C5H6O6U (P21/c)
functional: r2SCAN+rVV10
EFG Vzz (U): 104 ×10²¹ V/m²
asymmetry parameter η of the U EFG tensor: 0.03

BaPd2P2 (P4/mmm)
functional: r²SCAN
EFG Vzz (Ba): -5.85 ×10²¹ V/m²
asymmetry parameter η of the Ba EFG tensor: 0.00
abs(CQ) for Ba: 33.4 MHz
maximum barium nuclear quadrupole resonance (NQR) frequency: 16.7 MHz
EFG Vzz (P): 3.75 ×10²¹ V/m²
asymmetry parameter η of the P EFG tensor: 0.00